Task: estimate the r²SCANh result for CsYHgSe3 (space group Cmcm).
Answer: volume of the unit cell 764.4 Å³, number of atoms in the cell 24 and volume per atom 31.85 Å³

Q: What does DFT (r2SCAN) give for CdVF6 (space group R-3)?
A: The volume of the unit cell (hexagonal axes) is 329.3 Å³ and the number of formula units Z is 3.

Q: What does r²SCAN+rVV10 give for C8H16F4O2Te (space group P-1)?
A: The unit-cell volume (62 atoms) is 543.1 Å³.

Q: What does r²SCAN-L give for W2RuNi (space group P4/mmm)?
A: The conventional cell volume (4 atoms) is 56.50 Å³.

Q: What does rVV10 give for ZrTiSe2S4 (space group Pm)?
A: The cell volume is 170.7 Å³ and the number of atoms in the cell is 8.

Task: estimate the MACE-MPA-0 (machine-learned potential) result for Ge2ZnS2Te (space group P-3m1).
Answer: cell volume V 127.8 Å³, number of atoms in the cell 6 and volume per atom 21.30 Å³

Q: What does DFT (r2SCAN) give for Y5Cu2Ag (space group I4/mcm)?
A: The unit-cell volume (32 atoms) is 795.8 Å³ and the volume per atom is 24.87 Å³.

Task: estimate the DFT-PBE result for CsCdIBr2 (space group P4/mmm).
Answer: unit cell volume 191.9 Å³ and number of formula units Z 1